DFT results

crystal	space group	theory	remark	result
Zn2SnSe4	I-42m	r2SCAN	-	ordinary index of refraction n_o (E ⊥ c) 2.657; n (E ∥ c) 2.697
Ga₅Pd₅Sr₂	Pmmm	r2SCAN	-	(ρλ)_max (worst transport axis) 20.3 ×10⁻¹⁶ Ω m²
Ni (110)/1L TiS₃ junction	-	r2SCAN+rVV10	the sheet didn't stay whole	W_ad (unrelaxed) 2.80 J m-2; interlayer distance 1.78 Å; WF of the contact 4.33 eV; ΔE_vac on adding the sheet 0.707 eV
BaMg₂Bi₂ (10-11) [P-3m1] with a Li₃PO₄ (100) [Pnma] overlayer	-	r2SCAN+rVV10	-	ideal work of separation (W_sep) 0.53 J m-2; d_min (film–substrate) 2.05 Å; interfacial dipole energy -1.01 eV